Computed values

V4W2C3As3 (space group C2/c)
functional: r2SCAN meta-GGA
DOS(EF): 0.54 per eV per atom

La2Co3PtAs4 (lanthanum cobalt platinum arsenide) (space group P-4m2)
functional: r2SCAN meta-GGA
electric field gradient (EFG) Vzz at lanthanum nuclei: -1.68 ×10²¹ V/m²
EFG asymmetry (La): 0.69
magnitude of CQ(La): 8.37 MHz
maximum lanthanum nuclear quadrupole resonance (NQR) frequency: 1.70 MHz